With PET-OMAD-S (machine-learned potential), we obtain for a (100)-oriented surface of potassium trisulfide (Cmc21, #36) (7.2 Å film) a surface energy of 0.25 J/m2.

With r2SCAN, we obtain for Ti8MoAl2 (C2/m, #12) a mean Bader basin volume (Ti) of 14.2 Å³, a mean Bader basin volume (Mo) of 26.2 Å³ and a mean Bader basin volume (Al) of 22.4 Å³.

With r2SCAN, we obtain for Mg3Pd4Au (Pmmm, #47) a mean interband ε2 from 800 to 2500 nm of 34.

With r²SCAN+rVV10 shifted to the HSE06 gap, we obtain for Fr3PaSe4 (Cmmm, #65) a theoretical onset above band gap of 0.45 eV, an onset of direct absorption at 10 per μm of 2.85 eV, a direct absorption at 589 nm of 0.00 per μm and an efficiency of an ideal solar cell 0.5 μm thick by direct absorption of 10.8 %.

With r2SCAN, we obtain for BaCa2MgNi (P4/mmm) a reflectance (450 nm) of 50 %, a reflectance (550 nm) of 54 %, a reflectance (633 nm) of 55 % and a reflectance (650 nm) of 55 %.

With HSE06, we obtain for FePS (P2/m, #10) a theoretical gap of one spin of 0.94 eV.

Calculations on Nb2WMo (F-43m, #216) with r2SCAN yield a mean Bader basin volume (Nb) of 15.1 Å³, a mean Bader basin volume (W) of 19.4 Å³ and a mean Bader basin volume (Mo) of 17.2 Å³.

With r2SCAN, we obtain for CaCu4Ge (F-43m) an energy above hull of 135 meV/atom, a cohesive energy of 3.71 eV/atom and a density of 6.93 g/cm³.

With r2SCAN, we obtain for the (101) surface of CeCo2Si2 (I4/mmm) (ending in Si over Co) a moment within spheres of topmost atoms (Co) of 0.20 μB and a moment within spheres of topmost atoms (Ce) of 0.82 μB.

Calculations on tin triphosphide (R-3m, #166) with PBEsol + spin-orbit coupling yield a resistivity rise at 300 K of 0.38 % per K, a resistivity at 77 K of 4.7 μΩ cm, a resistivity of 8nm wire along best of three axes at 300 K of 42 μΩ cm, a current weighted mean free path at 300 K of 9.1 nm, a Drude lifetime at 300 K of 12 fs and an electronic thermal conductivity by Wiedemann Franz at 300 K of 21 W/(m K).

Calculations on Hg2CdO2(SO4) (P-1, #2) with r2SCAN yield a gap slope with pressure of -9.9 meV/GPa, a theoretical gap slope with log volume of 0.56 eV, a theoretical least direct gap slope with log volume of -0.82 eV and a hydrostatic bulk modulus of 56.1 GPa.

Calculations on a (0001)-oriented surface of CoNi2 (P-3m1, #164) (6.0 Å film) with rVV10 yield a theoretical band gap of 0.00 eV.

When CaFeSi2O6 (hedenbergite, C2/c) is measured, the density is 3.53 g/cm³. With r²SCAN+U, we obtain for CaFeSi2O6 (P-1, #2) an energy above hull of 8 meV/atom and a density of 3.41 g/cm³.

Calculations on Sc5Ru4Ga (P4/mmm, #123) with r2SCAN yield a states at the Fermi level per eV per atom of its element (Sc 3d) of 0.45, a states at the Fermi level per eV per atom of its element (Ru 4d) of 0.42, a states at the Fermi level per eV per atom of its element (Ga 4s) of 0.032 and a states at the Fermi level per eV per atom of its element (Ga 4p) of 0.43.

With r²SCAN+rVV10, we obtain for Ba2GaGeP (P21/m, #11) a gap slope with pressure of -13.9 meV/GPa, a theoretical gap slope with log volume of 0.44 eV, a theoretical least direct gap slope with log volume of 1.55 eV and a hydrostatic bulk modulus of 31.9 GPa.

With r2SCAN, we obtain for ZrNi5Si2 (Immm, #71) a permittivity at 633 nm (ε1) of -5.6 and a permittivity at 633 nm (ε2) of 23.